{"compound": "ScTa2C3", "space_group": "#139", "method": "GGA-PBEsol", "total magnetic moment per formula unit [μB]": 0.00}
{"compound": "Ba2ZnO3", "space_group": "C2/c", "method": "r2SCAN+rVV10", "total magnetic moment per formula unit [μB]": 0.00}
{"compound": "La2PtSi2", "space_group": "Cmcm", "method": "r²SCAN", "total magnetic moment per formula unit [μB]": 0.00}
{"compound": "CuInTi4Se8", "space_group": "#160", "method": "r²SCAN", "total magnetic moment per formula unit [μB]": 0.00}
{"compound": "GaNb3O9", "space_group": "#26", "method": "r2SCANh", "total magnetic moment per formula unit [μB]": 0.00}
{"compound": "Nb5Sb4", "space_group": "#87", "method": "vdW-DF3-opt2", "total magnetic moment per formula unit [μB]": 0.00}
{"compound": "Gd4InAl3Ta2O16", "space_group": "#4", "method": "r2SCAN+rVV10", "remark": "the magnetic order is undecided", "total magnetic moment per formula unit [μB]": 0.00}
{"compound": "Ag2GeS3", "space_group": "#58", "method": "r2SCAN+rVV10", "total magnetic moment per formula unit [μB]": 0.00}
{"compound": "PtSbSe", "space_group": "#198", "method": "r²SCAN", "total magnetic moment per formula unit [μB]": 0.00}
{"compound": "ScHf2Fe9", "space_group": "R-3m", "method": "vdW-DF2", "total magnetic moment per formula unit [μB]": 11.29}
{"compound": "CaGd4O7", "space_group": "C2/m", "method": "r²SCAN", "remark": "the magnetic order is undecided", "total magnetic moment per formula unit [μB]": 7.00}
{"compound": "Fe2PtPdSi2", "space_group": "#99", "method": "rSCAN", "remark": "another spin order may be lower", "total magnetic moment per formula unit [μB]": 3.87}